Calculated properties

Compound & Symmetry & Method & Formation energy relative to the convex hull [meV/atom] & Energy of cohesion [eV atom⁻¹] & Total density of states (TDOS) at E$_F$ [per eV per atom] & γ$_{band}$ [mJ/(mol K²)] & D$_{calc}$ [g/cm³] \\
\hline
VFe3Rh4 & Pmma & DFT (r2SCAN) & 64 & 5.29 & 0.79 & 14.96 & 9.72 \\
KNi2P2 & C2/m & DFT (r2SCAN) & 0.0 & 3.98 & 0.28 & 3.25 & 3.84 \\